* SrO(110) with a Pt(111) overlayer: r2SCAN+rVV10 metal–substrate distance 2.35 angstrom
* Sn(100) on GaN(11−20) (wurtzite structure): r2SCAN+rVV10 metal–substrate distance 2.34 angstrom
* ML WSe2/NbN(100) interface: r2SCAN+rVV10 interlayer spacing at the contact 2.964 angstrom, WF of the contact 3.120 eV, change in E_vac after adding the 2D layer 0.722 eV
* Al3Sc(111) on BeAl2O4(101) (olivine structure): r2SCAN+rVV10 metal–substrate distance 1.47 angstrom
* Ta3N5(110) with a Co(0001) overlayer: r2SCAN+rVV10 metal–substrate distance 1.46 angstrom
* ThO2(111) with a Cu3Au(111) overlayer: r2SCAN+rVV10 metal–substrate distance 2.29 angstrom
* β-gallia-type Al2O3(100) with a NiAl(110) overlayer: r2SCAN+rVV10 metal–substrate distance 2.41 angstrom
* Cr(110) on WSi2(101) (molybdenum disilicide structure): r2SCAN+rVV10 metal–substrate distance 1.89 angstrom
* diamond-type C(110) with a Rh(001) overlayer: r2SCAN+rVV10 metal–substrate distance 1.84 angstrom
* LaGaO3(120) with an Au(001) overlayer: r2SCAN+rVV10 metal–substrate distance 1.72 angstrom
* W(110) on C(110) (diamond structure): r2SCAN+rVV10 metal–substrate distance 1.93 angstrom
* PdCoO2(01−12) with a RuAl(110) overlayer: r2SCAN+rVV10 metal–substrate distance 1.68 angstrom